Computed values

| formula | symmetry | case | theory | shortest O···O pair distance d_min [Å] |
|---|---|---|---|---|
| Ta6Y3ON11 | Amm2, no. 38 | close dopant pair | r²SCAN | 2.792 |